Computed values

At the r²SCAN level, HfSiSe [#129] shows a critical temperature T_c (Coulomb pseudopotential μ* = 0.10) of 0.00 K and a critical temperature T_c (Coulomb pseudopotential μ* = 0.16) of 0.00 K.
At the r²SCAN level, SrRh2B2 [#70] shows a critical temperature T_c (Coulomb pseudopotential μ* = 0.10) of 0.00 K and a critical temperature T_c (Coulomb pseudopotential μ* = 0.16) of 0.00 K.
At the PBEsol+SOC level, Ba4RhAuZn2 [#187] shows a critical temperature T_c (Coulomb pseudopotential μ* = 0.10) of 0.00 K and a critical temperature T_c (Coulomb pseudopotential μ* = 0.16) of 0.00 K.
At the PBEsol+SOC level, Hf2GaSb3 [#115] shows a critical temperature T_c (Coulomb pseudopotential μ* = 0.10) of 0.84 K and a critical temperature T_c (Coulomb pseudopotential μ* = 0.16) of 0.14 K.
At the r²SCAN level, ScHfN2 [#123] shows a critical temperature T_c (Coulomb pseudopotential μ* = 0.10) of 1.8 K and a critical temperature T_c (Coulomb pseudopotential μ* = 0.16) of 0.26 K.
At the r²SCAN level, ordered ScSe0.75S0.25 [#65] shows a critical temperature T_c (Coulomb pseudopotential μ* = 0.10) of 3.0 K and a critical temperature T_c (Coulomb pseudopotential μ* = 0.16) of 1.1 K.
According to r²SCAN, HfMo2 [#227] has a critical temperature T_c (Coulomb pseudopotential μ* = 0.10) of 0.00 K and a critical temperature T_c (Coulomb pseudopotential μ* = 0.16) of 0.00 K.
According to r²SCAN, H-phase Ti2AlC has a critical temperature T_c (Coulomb pseudopotential μ* = 0.10) of 0.00 K and a critical temperature T_c (Coulomb pseudopotential μ* = 0.16) of 0.00 K.
According to r²SCAN, TiP [#194] has a critical temperature T_c (Coulomb pseudopotential μ* = 0.10) of 0.00 K and a critical temperature T_c (Coulomb pseudopotential μ* = 0.16) of 0.00 K.
According to r²SCAN, MgRh6As4 [P-6m2] has a critical temperature T_c (Coulomb pseudopotential μ* = 0.10) of 1.3 K and a critical temperature T_c (Coulomb pseudopotential μ* = 0.16) of 0.31 K.
At the PBEsol+SOC level, BaMg2Au2 [#139] shows a critical temperature T_c (Coulomb pseudopotential μ* = 0.10) of 0.00 K and a critical temperature T_c (Coulomb pseudopotential μ* = 0.16) of 0.00 K.
According to PBEsol+SOC, ZrTe3 [#11] has a critical temperature T_c (Coulomb pseudopotential μ* = 0.10) of 0.24 K and a critical temperature T_c (Coulomb pseudopotential μ* = 0.16) of 0.00 K.